MnZn3N in P4/mmm by PET-OMat-S (machine-learned potential) -> conventional cell volume (5 atoms) 67.51 Å³
Cd6Te5Se in Cm by r2SCAN0 -> conventional cell volume 808.5 Å³, number of formula units Z 2
CrCl2 in I41/amd by r2SCAN+U -> conventional cell volume 577.0 Å³, number of formula units Z 8, volume per atom 24.04 Å³
Hf2ZrGeO8 in Cmmm by PBEsol -> conventional cell volume (24 atoms) 280.7 Å³
PuBr2 in P-3m1 by r2SCAN+rVV10 -> conventional cell volume 91.20 Å³, number of formula units Z 1
U2Fe2Ga in P4/mbm by LDA -> conventional cell volume 154.9 Å³, number of formula units Z 2, volume per atom 15.49 Å³
Ir2Si in P-62m by LDA -> conventional cell volume 122.5 Å³, number of formula units Z 3, volume per atom 13.61 Å³
MgRu2OsSi4 in P-1 by r2SCAN+rVV10 -> conventional cell volume 224.0 Å³, number of formula units Z 2
Ti2Al3 in R-3m by EAM (force field) -> conventional cell volume (hexagonal axes, Z = 3) 260.9 Å³
CaLa in Pmmn by r²SCAN -> conventional cell volume 160.6 Å³, number of formula units Z 2
BaCaGe2O6 in Fm-3m by HSE12 -> conventional cell volume 443.0 Å³, number of formula units Z 4
HfTi3C2N2 in Pmmm by PBEsol -> conventional cell volume (8 atoms) 81.74 Å³
Cu2NiIn in Fm-3m by r²SCAN -> conventional cell volume 213.9 Å³, number of atoms in the cell 16
β-InSe in P63/mmc by rev-vdW-DF2 -> conventional cell volume 240.6 Å³, number of formula units Z 4
HgZnS2 in Cm by Stillinger-Weber (force field) -> conventional cell volume 537.6 Å³, number of formula units Z 6
W by RPBE -> conventional cell volume (2 atoms) 32.63 Å³
ZrPd4Sb in Cmmm by r²SCAN -> conventional cell volume 201.5 Å³, number of formula units Z 2
Ga3AlBSb5 in Imm2 by r²SCAN -> conventional cell volume 534.6 Å³, number of atoms in the cell 20
Sc2O2S in P-3m1 by PBEsol -> conventional cell volume 66.11 Å³, number of atoms in the cell 5
CaIr2B2 in Fddd by SevenNet-0 (machine-learned potential) -> conventional cell volume 596.4 Å³, number of atoms in the cell 40
spinel Li2MoO4 by r²SCAN -> conventional cell volume (56 atoms) 595.3 Å³
SbNiF6 in R-3 by SevenNet-l3i5 (machine-learned potential) -> conventional cell volume (hexagonal axes) 362.5 Å³, number of atoms in the cell 24
AlGa3S4F4 in P3m1 by rVV10 -> conventional cell volume 234.7 Å³, number of formula units Z 1
SnMg3SeTe3 in Pmm2 by SevenNet-l3i5 (machine-learned potential) -> conventional cell volume 285.1 Å³, number of atoms in the cell 8, volume per atom 35.63 Å³